Within r2SCAN+rVV10, SiO$_{2}$(001) (P4$_{1}$2$_{1}$2) deposited on HfN(100) (remark: an idealized interface; this method failed its lab check) is found to have a relaxed-ion inverse interface capacitance of -0.2 m²/F and an excess equivalent oxide thickness Δt$_{eq}$ with ions relaxed in the field of -0.1 Å.

Within r2SCAN+rVV10, P42/nmc ZrO2(100), distorted by relaxation, on P42/mnm IrO2(100) (remark: it rests on a soft mode; an idealized interface; this method failed its lab check) is found to have a relaxed-ion inverse interface capacitance of 1.3 m²/F and an excess equivalent oxide thickness Δt$_{eq}$ with ions relaxed in the field of 0.4 Å.